Q: What does r²SCAN give for BaCsSb (P63/mmc, #194)?
A: The unit-cell volume (Z = 2) is 255.1 Å³.

Q: What does DFT-LDA give for NbTaC2 (R-3m, #166)?
A: The unit-cell volume (hexagonal axes) is 128.8 Å³, the number of formula units Z is 3 and the volume per atom is 10.74 Å³.